Simulation summary

CuLa2TlSe4 (Cmcm) by r2SCAN+rVV10 -> d_NN(Cu–Se) 2.46 Å, d_NN(La–Se) 2.91 Å, d_NN(Tl–Se) 3.31 Å
AuMgSb, (110) slab, ca. 11 Å thick, in the ordered crystal's own setting, outermost Mg sites occupied by Cd by HSE06 hybrid DFT -> DOS near E_F (about ±0.2 eV) 0.170 states/eV per atom
USc3Rb4Se8 (R-3m) by r2SCAN+rVV10 -> net spin moment 0.19 μB per atom
Ca3Ni4As4 (Immm) by r2SCAN meta-GGA -> real part of the dielectric constant at a wavelength of 633 nm -2.3, Im(ε) at 633 nm 13